Simulation summary

Q: What does r²SCAN give for Mg2TaNi3 (P-3m1)?
A: The unit cell volume (6 atoms) is 82.98 Å³.

Task: estimate the r2SCAN+rVV10 result for Hf6Ge7Se7 (Amm2).
Answer: unit cell volume (40 atoms) 771.6 Å³ and volume per atom 19.29 Å³

Q: What does LDA give for TiNbN2 (P2/m)?
A: The cell volume V (12 atoms) is 116.8 Å³.

Q: What does HSE06 give for Cd2SeS (Pmc21)?
A: The unit cell volume (8 atoms) is 217.9 Å³.

Q: What does PBEsol give for RbTi2PCl6 (P4/mmm)?
A: The volume of the unit cell is 232.8 Å³, the number of atoms in the cell is 10 and the volume per atom is 23.28 Å³.

Task: estimate the r²SCAN result for VSn2 (I4/mcm).
Answer: volume of the unit cell 241.0 Å³ and number of formula units Z 4

Q: What does optB88-vdW give for RuNi (R-3m)?
A: The conventional cell volume (hexagonal axes) is 75.40 Å³ and the number of formula units Z is 3.

Task: estimate the r²SCAN result for Li3CdTl2 (P4/mmm).
Answer: cell volume V 117.7 Å³ and number of formula units Z 1

Q: What does r²SCAN give for Mo4IrCoSi2 (P-4m2)?
A: The unit-cell volume is 111.6 Å³ and the number of atoms in the cell is 8.

Q: What does PBEsol give for CuFeF4 (Cmmm)?
A: The volume of the unit cell is 140.9 Å³ and the number of atoms in the cell is 12.

Task: estimate the r2SCAN+rVV10 result for gold(III) sulfide (Au2S3) (C2).
Answer: cell volume 505.4 Å³, number of formula units Z 4 and volume per atom 25.27 Å³

Task: estimate the PET-MAD-S 1.6 (machine-learned potential) result for Ag4Zn4InGa3 (P3m1).
Answer: unit cell volume 202.4 Å³, number of atoms in the cell 12 and volume per atom 16.87 Å³

Q: What does r²SCAN give for Sc2MoMn3 (C2/m)?
A: The unit cell volume is 203.3 Å³ and the number of formula units Z is 2.

Q: What does r²SCAN give for LiMg2AlS4 (Pmn21)?
A: The conventional cell volume (Z = 2) is 341.4 Å³.

Task: estimate the r2SCAN+D4 result for LuHgSI (Pmmn).
Answer: unit cell volume (Z = 2) 270.8 Å³ and volume per atom 33.85 Å³

Task: estimate the PBEsol result for NiAgPt2 (R-3m).
Answer: cell volume V (hexagonal axes) 171.9 Å³ and number of formula units Z 3

Task: estimate the PBE+U result for cubic perovskite BaMoO3.
Answer: unit cell volume (Z = 1) 67.83 Å³

Q: What does r²SCAN give for Ba4Cu6F19 (I23)?
A: The cell volume (Z = 2) is 832.9 Å³.

Task: estimate the PBEsol result for LiYAuGa (F-43m).
Answer: unit cell volume 303.7 Å³, number of formula units Z 4 and volume per atom 18.98 Å³

Q: What does r²SCAN give for BiTh2N2 (I4/mmm)?
A: The volume of the conventional unit cell is 234.6 Å³ and the number of atoms in the cell is 10.

Q: What does r²SCAN give for Mn2BiSb (P63/mmc)?
A: The unit cell volume (Z = 2) is 187.8 Å³.

Task: estimate the PET-OMAD-S (machine-learned potential) result for YZr3N4 (Pm-3m).
Answer: unit cell volume 98.29 Å³ and number of atoms in the cell 8

Task: estimate the PBEsol result for Nb5Mo3 (P4/mmm).
Answer: cell volume 132.3 Å³ and number of formula units Z 1

Q: What does HSE06 give for BaAu2SiS4 (I222)?
A: The unit cell volume is 400.6 Å³ and the number of atoms in the cell is 16.